formula  symmetry  method  result
Ti6Mn5Al  Immm  r2SCAN  unit cell volume 349.4 Å³; number of formula units Z 2
Ag2Al2GeO6  No. 12  r2SCAN  unit-cell volume (22 atoms) 261.8 Å³
BeSeTe3Zn3  No. 8  SevenNet-l3i5 (machine-learned potential)  unit-cell volume (Z = 2) 424.7 Å³
Al2As2GaP  No. 12  GFN1-xTB (tight binding)  volume of the conventional unit cell (Z = 2) 208.6 Å³
TiPd4  I4/m  HSEsol  conventional cell volume 144.4 Å³; number of atoms in the cell 10
MgP2Sn  No. 122  r²SCAN+D3(BJ)-ATM  unit cell volume 395.6 Å³; number of formula units Z 4
Mo2Nb2W  No. 139  LAK  volume of the unit cell (10 atoms) 172.7 Å³
hexagonal PbPt  -  HSE06+D3  unit cell volume 83.68 Å³; number of atoms in the cell 4; volume per atom 20.92 Å³
S4SnTi  No. 12  r²SCAN+D3(BJ)  volume of the unit cell (12 atoms) 255.4 Å³
AlGaO6Y2  No. 146  MACE-MPA-0 (machine-learned potential)  cell volume (hexagonal axes) 330.1 Å³; number of formula units Z 3
AlB2GaP4  No. 38  optB86b-vdW  unit-cell volume 253.5 Å³; number of formula units Z 2
TbTl9  No. 123  r2SCAN  volume of the conventional unit cell (Z = 1) 292.2 Å³
ordered Sn0.25Si0.75  No. 31  GFN1-xTB (tight binding)  unit-cell volume 193.3 Å³; number of atoms in the cell 8; volume per atom 24.16 Å³
Mg3O8Sn3Zn2  No. 99  HSE06  unit cell volume 209.4 Å³; number of formula units Z 1; volume per atom 13.09 Å³
TiSn3O8  Immm  PBE  cell volume 290.8 Å³; number of atoms in the cell 24; volume per atom 12.12 Å³
BaSrHfZrO6  F-43m  r2SCAN  cell volume V 577.2 Å³; number of formula units Z 4